MgGeO2 (R-3m)
functional: SevenNet-0 (machine-learned potential)
lowest optical phonon at the zone centre (negative if imaginary): -168.3 cm⁻¹

Ni4Sc3Si2B2 (Immm)
functional: GGA-PBE
density: 5.24 g/cm³
energy above competing phases: 148 meV/atom
cohesive energy: 5.47 eV/atom
states at Fermi level: 0.55 per eV per atom